| Compound | Symmetry | Theory | Remark | Maximum zone-center phonon frequency (no LO-TO splitting) [cm^-1] |
|---|---|---|---|---|
| β-BaHfP2O8 | - | DFT-r2SCAN | without LO-TO splitting | 1212 |
| NiLi | #221 | BEEF-vdW | without LO-TO splitting | 441 |
| Pb5S3Se2 | Immm | PET-MAD-S 1.6 (machine-learned potential) | without LO-TO splitting | 209 |
| CaFe3ZnAl | #10 | PET-OMat-S (machine-learned potential) | without LO-TO splitting | 350 |